First-principles data

At the LDA level, CaF2-type Ga2Pt (ε_biax = +2% in the (110) plane) shows a density of states within about 0.2 eV of the Fermi level of 0.386 states/eV per atom, a mean Fermi velocity of 10.16 10⁵ m/s and a mean in-plane stress, positive in tension of 1.892 GPa.
According to r²SCAN+U, Fe2OF3 (space group Amm2) has a largest atomic moment of 3.93 μB, a magnetisation of 0.17 T and a lead of parallel spins over the best other order of -109 meV per magnetic atom.
According to r²SCAN+rVV10, KCuZrS3 (space group Cmcm) has a lowest optical vibration at Γ of 66 cm⁻¹, a highest vibration at Γ, with the longitudinal shift of 344 cm⁻¹ and a mean frequency of the polar vibrations of 103 cm⁻¹.
At the r2SCAN level, Sc2LiO3 (space group C2/m) shows a width of the clear window above the lowest plasmon of 2.93 eV, a width of the hyperbolic range of photon energy of 0.00 eV, a chroma C* of 68, a lightness L* of 64, a redness a* of 9 and a yellowness b* of 67.
According to r2SCAN, Nb2O3 (space group R-3) has a density of 5.69 g/cm³ and a cohesive energy of 6.86 eV/atom.
According to the RPA on the volume (on PBEsol's orbitals), Li2SiSe3 (space group Cmc21) has a volume by the RPA of 22.72 Å³ per atom.
According to r2SCAN, Li3B2O4F (space group P-1) has a density of 2.21 g/cm³, an energy above competing phases of 27 meV/atom and a cohesive energy of 5.59 eV/atom.
According to r²SCAN+rVV10, IrAsSe (space group Pca21) has a magnetic moment of 0.00 μB/atom.